Mg5VO6 (space group C2/m) / r2SCAN+U / bulk modulus: 170 GPa
potassium antimonide (K3Sb2) (space group C2/c, No. 15) / PBEsol / bulk modulus: 16 GPa
EuB6 (space group Pm-3m) / PBE / bulk modulus: 153 GPa; vs measured: bulk modulus = 157 GPa (single crystal, 298 K, X-ray compression)
titanium niobium silicide (Ti2NbSi6) (space group C222, No. 21) / r²SCAN / bulk modulus: 162 GPa
potassium tin antimonide (KSnSb) (space group P63mc, No. 186) / r2SCAN+rVV10 / bulk modulus: 26 GPa
Sc2Pd2Tl (space group Cmmm) / r²SCAN / bulk modulus: 90 GPa
copper ruthenium oxide (CuRuO4) (space group Cmmm, No. 65) / r²SCAN / bulk modulus: 205 GPa
magnesium molybdenum nitride (Mg3MoN4) (space group C2, No. 5) / r²SCAN / bulk modulus: 149 GPa